Calculated properties

Task: estimate the r2SCAN+U result for hexagonal FeCsGeO4 in P6_3.
Answer: mean atomic volume 18 Å³ per atom

Q: What does DFT (PBE) give for cubic Na8SO3 in Pm-3m?
A: The shear sound speed (polycrystalline) is 3.210 km/s and the Debye temperature from elastic constants is 414.5 K.

Task: estimate the DFT (PBE) result for rhombohedral TiAlO3 in R32.
Answer: mean atomic volume 10 Å³ per atom

Q: What does DFT (PBE) give for tetragonal Sn2Pb5Ca in I4/mmm?
A: The calculated density is 8.94 g/cc, the energy above the lowest-energy combination of other phases is 42 meV/atom, the E_coh per atom is 3.02 eV atom⁻¹ and the total density of states (TDOS) at E_F is 0.52 per eV per atom.

Task: estimate the DFT (PBE) result for trigonal PtRe3B5 in P3m1.
Answer: formation energy per atom -0.2 eV atom⁻¹

Q: What does DFT (r2SCAN) give for cubic NbV3N4 in Pm-3m?
A: The mean atomic volume is 9 Å³ per atom.

Q: What does DFT (PBEsol) give for rhombohedral AgInS2 (silver indium sulfide) in R-3m (remark: without LO-TO splitting)?
A: The highest-frequency Γ mode without LO–TO splitting is 257 1/cm.

Task: estimate the r2SCAN, from the optical spectrum result for Ta2NbAlB8 in P6/mmm.
Answer: intraband plasma frequency 5.95 eV